Simulation summary

Within r2SCAN meta-GGA, LaAuGa6 in P4/mmm (+2% biaxial strain in the (100) plane, other dimensions held) is found to have a density of states within about 0.2 eV of the Fermi energy of 0.263 states/eV per atom, a strain energy per atom of 8.629 meV atom⁻¹ and a mean biaxial stress (tension positive) of 3.273 GPa. Within PBEsol+SOC, tetragonal Ti2Co3Ni2Al3 in P4mm, no. 99 is found to have a density of states within about 0.2 eV of the Fermi energy of 0.819 states/eV per atom, a largest single-site spin moment (m_max) of 0.868 Bohr magnetons and a magnitude of the largest atomic orbital magnetic moment of 0.030 Bohr magnetons. Within HSEsol, Ti2PdAg in Fm-3m (on the lattice of Sc2PdAg) is found to have a density of states within about 0.2 eV of the Fermi energy of 0.471 states/eV per atom, a spin polarisation near the Fermi level of -18.54 % and a largest single-site spin moment (m_max) of 1.211 Bohr magnetons. tetragonal Lu4ZrAg5 in P4/mmm, no. 123 (on the lattice of Sc4ZrAg5) was studied in r2SCAN meta-GGA, where its density of states within about 0.2 eV of the Fermi energy equals 0.702 states/eV per atom, its G_Hill equals 36.41 GPa, its Hill-averaged Young's modulus equals 99.46 GPa, its elastic stiffness coefficient c11 equals 152.1 GPa, its elastic stiffness coefficient c12 equals 109.7 GPa and its elastic stiffness coefficient c13 equals 110.0 GPa. monoclinic ordered K1.5Na0.5N2Br in Cm, no. 8 (on the lattice of K3NaN4Cl2) was studied in DFT (PBEsol), where its density of states within about 0.2 eV of the Fermi energy equals 0.500 states/eV per atom. orthorhombic Hf2Ir5Mn in Amm2, no. 38 was studied in r2SCAN meta-GGA, where its density of states within about 0.2 eV of the Fermi energy equals 0.611 states/eV per atom, its spin polarisation near the Fermi level equals 9.45 % and its largest single-site spin moment (m_max) equals 3.680 Bohr magnetons. Within PBEsol+SOC, cubic FeIrRhGe in F-43m, no. 216 is found to have a density of states within about 0.2 eV of the Fermi energy of 1.288 states/eV per atom, a largest single-site spin moment (m_max) of 2.880 Bohr magnetons and a magnitude of the largest atomic orbital magnetic moment of 0.081 Bohr magnetons. Within HSE06 hybrid DFT, cubic CrPdNi4 in F-43m, no. 216 (on the lattice of WPdNi4) is found to have a density of states within about 0.2 eV of the Fermi energy of 0.436 states/eV per atom, a spin polarisation near the Fermi level of -48.31 % and a largest single-site spin moment (m_max) of 3.755 Bohr magnetons. tetragonal SrHg4Ge3 in P4/mmm, no. 123 was studied in r2SCAN meta-GGA, where its density of states within about 0.2 eV of the Fermi energy equals 0.246 states/eV per atom, its G_Hill equals 8.90 GPa, its Hill-averaged Young's modulus equals 25.24 GPa, its elastic stiffness coefficient c11 equals 57.50 GPa, its elastic stiffness coefficient c12 equals 54.54 GPa and its elastic stiffness coefficient c13 equals 42.39 GPa. orthorhombic USi (uranium monosilicide) in Pnma, no. 62 was studied in BEEF-vdW, where its density of states within about 0.2 eV of the Fermi energy equals 1.696 states/eV per atom, its spin polarisation near the Fermi level equals 40.19 % and its largest single-site spin moment (m_max) equals 1.693 Bohr magnetons. Within r2SCAN meta-GGA, Ni3Ag3Ga2 in Pmmm is found to have a density of states within about 0.2 eV of the Fermi energy of 0.403 states/eV per atom, a G_Hill of 49.28 GPa, a Hill-averaged Young's modulus of 132.7 GPa, a νH of 0.346, a polycrystalline P-wave velocity of 4.666 km/s and a transverse elastic wave velocity in the polycrystal of 2.264 km/s. Within r2SCAN meta-GGA, hexagonal Ti5In in P-62m, no. 189 (-0.5% biaxial strain in the (0001) plane) is found to have a density of states within about 0.2 eV of the Fermi energy of 0.820 states/eV per atom, a strain energy per atom of 0.693 meV atom⁻¹ and a mean biaxial stress (tension positive) of -1.207 GPa.